At the DFT (r2SCAN) level, Sc3SbTe3 in I4132 shows a total spin moment of 0.00 μB/formula unit.